| Compound | Symmetry | Theory | Result |
|---|---|---|---|
| SrLa3Ni2N4 | Amm2 | DFT (PBEsol) | shear modulus 51 GPa; Young's modulus 133 GPa |
| La₂FeIr₄Ge₃ | #115 | DFT (r2SCAN) | shear modulus 56.3 GPa; Young's modulus 151 GPa; Poisson ratio 0.34; density 11.9 g/cm³; hydrostatic bulk modulus 161 GPa; universal anisotropy index 0.14 |
| GdTe₃ | #63 | DFT (r2SCAN) | shear modulus 19 GPa; Young's modulus 48 GPa |
| V6MoRu | P4/mmm | DFT (r2SCAN) | shear modulus 59.3 GPa; Young's modulus 164 GPa; Poisson ratio 0.38; density 7.76 g/cm³; hydrostatic bulk modulus 226 GPa; universal anisotropy index 1.2 |
| Fe₂Co₅Si | #123 | DFT (r2SCAN) | shear modulus 102 GPa; Young's modulus 262 GPa |
| Mo4O3(PO4)2 | P-1 | r²SCAN+U | shear modulus 60 GPa; Young's modulus 156 GPa |
| K₄Hf₅O₁₂ | #164 | DFT (r2SCAN) | shear modulus 65.6 GPa; Young's modulus 171 GPa; Poisson ratio 0.31; density 6.85 g/cm³; hydrostatic bulk modulus 147 GPa; universal anisotropy index 0.57 |
| Fe3Ir4 | I4/mmm | DFT (r2SCAN) | shear modulus 113 GPa; Young's modulus 296 GPa |
| CaMgAg4In2 | R-3m | DFT (r2SCAN) | shear modulus 16.3 GPa; Young's modulus 45.0 GPa; Poisson ratio 0.38; density 7.44 g/cm³; hydrostatic bulk modulus 60.0 GPa; universal anisotropy index 7.2 |
| Ba₂Yb(BO₃)₂Cl | #11 | DFT (r2SCAN) | shear modulus 33.8 GPa; Young's modulus 88.4 GPa; Poisson ratio 0.31; density 5.29 g/cm³; hydrostatic bulk modulus 71.9 GPa; universal anisotropy index 1.7 |
| Au₃Zn₂ | #43 | DFT (r2SCAN) | shear modulus 34.7 GPa; Young's modulus 96.1 GPa; Poisson ratio 0.38; density 14.9 g/cm³; hydrostatic bulk modulus 137 GPa; universal anisotropy index 0.42 |
| Y₃Ni₂Rh₇ | #166 | DFT (r2SCAN) | shear modulus 64.1 GPa; Young's modulus 171 GPa; Poisson ratio 0.34; density 9.28 g/cm³; hydrostatic bulk modulus 176 GPa; universal anisotropy index 0.55 |